Computed values

## CuAsSe in Pnma, no. 62
r2SCAN+rVV10 results
volume of the conventional unit cell (12 atoms): 253.4 Å³

## C40 niobium disilicide in P6422, no. 181
DFT (r2SCAN) results
volume of the conventional unit cell (9 atoms): 131.0 Å³
volume per atom: 14.56 Å³

## Cs8Co2S5Cl3 in Cm, no. 8
r2SCAN+rVV10 results
volume of the conventional unit cell: 1275 Å³
number of atoms in the cell: 36

## Sr3Y4O9 in R3
MACE-MPA-0 (machine-learned potential) results
volume of the conventional unit cell (hexagonal axes, 48 atoms): 795.0 Å³

## double perovskite cesium silver indium bromide in Fm-3m, no. 225
DFT (PBEsol) results
volume of the conventional unit cell: 1300 Å³
number of atoms in the cell: 40

## LaAg4Ga2 in I4/mmm, no. 139
DFT (PBEsol) results
volume of the conventional unit cell (Z = 2): 263.5 Å³

## SnGeO3 in R-3
DFT (PBEsol) results
volume of the conventional unit cell (hexagonal axes, 30 atoms): 448.5 Å³
volume per atom: 14.95 Å³

## K2CaCeF8 in I-4m2
DFT (r2SCAN) results
volume of the conventional unit cell: 372.7 Å³
number of formula units Z: 2

## SrFeAsO in P21/m, no. 11
DFT (r2SCAN) results
volume of the conventional unit cell (Z = 6): 423.8 Å³

## MgSb2O6 in P42/mnm
DFT (r2SCAN) results
volume of the conventional unit cell (Z = 2): 201.8 Å³

## Ni2GeSi in P21/m, no. 11
DFT (PBEsol) results
volume of the conventional unit cell: 99.85 Å³
number of formula units Z: 2

## Pd5Ni in P4/mmm
hybrid DFT (HSE06) results
remark: doubtful
volume of the conventional unit cell: 87.08 Å³
number of atoms in the cell: 6

## TaCu3 in P63/mmc, no. 194
DFT (r2SCAN) results
volume of the conventional unit cell: 105.3 Å³
number of formula units Z: 2
volume per atom: 13.16 Å³

## In2AlP3 in P-3m1, no. 164
PET-OMat-S (machine-learned potential) results
volume of the conventional unit cell (Z = 1): 116.6 Å³

## AlAsS3Se in P1, no. 1
DFT-LDA results
volume of the conventional unit cell: 135.5 Å³
number of formula units Z: 1

## Zr2TaRu6In3 in Cmmm, no. 65
r2SCAN+SOC results
volume of the conventional unit cell: 397.6 Å³
number of formula units Z: 2